Simulation summary

| crystal | symmetry | system | functional | remark | largest paramagnetic-state d-shell local moment at long times [μB] | max. instantaneous d moment [μB] |
|---|---|---|---|---|---|---|
| Rh2NiGe | Fm-3m | (110) surface, 6.2 Å film | PBEsol+DMFT | - | 0.745 | 1.203 |
| La3V2O7 | I4/mmm | - | PBEsol+DMFT | not the ground state | 2.214 | 2.472 |